First-principles data

When TiCr2Te4 in C2/m is calculated with HSE, the computed bandgap is 0.00 eV.